orthorhombic InSbS3 (Cmc2_1, #36) (uniaxial strain ∥ [010]: +1.2%) was studied in r2SCAN+D3(BJ), where its longest center-to-vertex distance in the S coordination polyhedron equals 3.020 angstrom and its average lateral strain equals -0.079 %.